DFT results

## Mn4GaSiC2 in No. 187
r2SCAN meta-GGA results
principal component of the electric field gradient at the carbon site: 0.41 ×10²¹ V/m²
EFG asymmetry parameter η at the C site: 0.00

## RbLiZrSe3 in No. 11
r2SCAN+rVV10 results
principal component of the electric field gradient at the rubidium site: -2.83 ×10²¹ V/m²
EFG asymmetry parameter η at the Rb site: 0.73
magnitude of CQ(Rb): 9.12 MHz
highest NQR transition frequency for Rb: 4.95 MHz
principal component of the electric field gradient at the lithium site: 0.024 ×10²¹ V/m²
EFG asymmetry parameter η at the Li site: 0.30